With r2SCAN, we obtain for Sr3Mg2Ga9 (Immm, orthorhombic) an E above hull of 48 meV per atom, a cohesive energy (E_coh) of 2.88 eV/atom, a N(EF) of 0.33 per eV per atom, a γ_bare of 11.1 mJ/(mol K²) and a density ρ of 5.16 g/cm³.